Simulation summary

Formula  Space group  Method  Result
CaO6TaV  Cm, monoclinic  AM05+U  unit cell volume (18 atoms) 294.9 Å³; volume per atom 16.39 Å³
SrNdNi2  R3m  DFT-r2SCAN  unit-cell volume (hexagonal axes) 641.5 Å³; number of atoms in the cell 24
Bi2NbTa  Cm, monoclinic  DFT-r2SCAN  unit cell volume 367.2 Å³; number of formula units Z 4; volume per atom 22.95 Å³
rock-salt PbTe  Fm-3m  DFT-PBEsol  volume of the conventional unit cell 267.3 Å³; number of formula units Z 4
CaPPd3  Aea2, orthorhombic  r2SCAN+rVV10  cell volume 703.2 Å³; number of formula units Z 8
NbSSe3W  P3m1, trigonal  rVV10  unit cell volume 128.5 Å³; number of formula units Z 1; volume per atom 21.41 Å³
LuAlSi2O7  C2  BLYP  cell volume 252.0 Å³; number of atoms in the cell 22
CH6BF4N3  R3m, rhombohedral  r2SCAN+D3(BJ)  unit cell volume (hexagonal axes, Z = 3) 395.3 Å³
chalcopyrite CuGaTe2  I-42d  DFT-r2SCAN  unit cell volume 437.2 Å³; number of formula units Z 4
Al4Co  Cmmm, orthorhombic  DFT-r2SCAN  volume of the conventional unit cell (10 atoms) 149.3 Å³
Hf6O2TiZr  P4/mmm, tetragonal  r2SCAN+D3(BJ)  cell volume 176.2 Å³; number of formula units Z 1; volume per atom 17.62 Å³
AlN3Sc2  I4/mmm, tetragonal  DFT-PBE  cell volume V (Z = 2) 127.6 Å³
Ba4Ca2SnGeTe8  C2/m  DFT-PBEsol  unit cell volume 1142 Å³; number of formula units Z 2
CsPbSb  Cmc2_1, orthorhombic  r2SCAN+rVV10  conventional cell volume 471.4 Å³; number of atoms in the cell 12; volume per atom 39.28 Å³
AgHfIr  Cmcm, orthorhombic  HISS  cell volume (Z = 4) 211.2 Å³
Ni2CoCuIn8  P422  DFT-r2SCAN  cell volume (Z = 1) 223.5 Å³